H2Mn3O16P4Sr2 (P21/c, monoclinic), at T = 300 K
functional: r2SCAN+U
frequency at which the normalised accumulated lattice thermal conductivity reaches 50%: 48 1/cm
frequency at which the normalised accumulated lattice thermal conductivity reaches 90%: 237 1/cm